Cr(O2)F4 in P-1 by r2SCAN+rVV10 => mean Bader basin volume (Cr) 6.8 Å³, mean Bader basin volume (O) 14.6 Å³, mean Bader basin volume (F) 13.7 Å³
GaAg₅Ba₆ in Immm by DFT (r2SCAN) => mean Bader basin volume (Ba) 30.2 Å³, mean Bader basin volume (Ag) 37.7 Å³, mean Bader basin volume (Ga) 39.1 Å³
Y3Ni2IrIn3 in P-62m by DFT (r2SCAN) => mean Bader basin volume (Y) 16.1 Å³, mean Bader basin volume (Ni) 22.6 Å³, mean Bader basin volume (Ir) 25.1 Å³, mean Bader basin volume (In) 22.5 Å³
BaAlF5 in C2/c by DFT (r2SCAN) => mean Bader basin volume (Ba) 24.0 Å³, mean Bader basin volume (Al) 3.0 Å³, mean Bader basin volume (F) 14.2 Å³
ZnCa₄ in P-42₁c by DFT (r2SCAN) => mean Bader basin volume (Ca) 24.9 Å³, mean Bader basin volume (Zn) 72.7 Å³
CuPd₄La in P-6m2 by DFT (r2SCAN) => mean Bader basin volume (La) 21.2 Å³, mean Bader basin volume (Pd) 18.2 Å³, mean Bader basin volume (Cu) 13.4 Å³
C₆H₁₄N₄O₂ in C2/c by r2SCAN+rVV10 => mean Bader basin volume (C) 6.4 Å³, mean Bader basin volume (H) 4.9 Å³, mean Bader basin volume (O) 16.1 Å³, mean Bader basin volume (N) 14.8 Å³
La8RuAl2 in C2/m by DFT (r2SCAN) => mean Bader basin volume (La) 28.8 Å³, mean Bader basin volume (Ru) 31.6 Å³, mean Bader basin volume (Al) 36.1 Å³
BiBa₂O₄ in P1 by DFT (r2SCAN) => mean Bader basin volume (Ba) 25.4 Å³, mean Bader basin volume (Bi) 14.4 Å³, mean Bader basin volume (O) 16.0 Å³
CeCu2In in Fm-3m by DFT (r2SCAN) => mean Bader basin volume (Ce) 19.9 Å³, mean Bader basin volume (Cu) 17.3 Å³, mean Bader basin volume (In) 22.1 Å³
Pt₁₂HfMg₃ in P4/mmm by DFT (r2SCAN) => mean Bader basin volume (Mg) 4.9 Å³, mean Bader basin volume (Hf) 11.1 Å³, mean Bader basin volume (Pt) 18.3 Å³
Ir₇Hf₄Si₆ in Im-3m by DFT (r2SCAN) => mean Bader basin volume (Hf) 12.3 Å³, mean Bader basin volume (Ir) 19.6 Å³, mean Bader basin volume (Si) 12.2 Å³
Sr2GeS8O28 in P21/c by DFT (r2SCAN) => mean Bader basin volume (Sr) 16.8 Å³, mean Bader basin volume (Ge) 5.8 Å³, mean Bader basin volume (S) 3.8 Å³, mean Bader basin volume (O) 16.0 Å³
Ni2CoTe4 in Imma by DFT (r2SCAN) => mean Bader basin volume (Ni) 14.3 Å³, mean Bader basin volume (Co) 11.9 Å³, mean Bader basin volume (Te) 27.1 Å³
In₃PdCa₂ in Pmm2 by DFT (r2SCAN) => mean Bader basin volume (Ca) 14.8 Å³, mean Bader basin volume (Pd) 28.4 Å³, mean Bader basin volume (In) 31.0 Å³
AuNi₈Zr₃ in P3m1 by DFT (r2SCAN) => mean Bader basin volume (Zr) 13.2 Å³, mean Bader basin volume (Ni) 12.8 Å³, mean Bader basin volume (Au) 19.3 Å³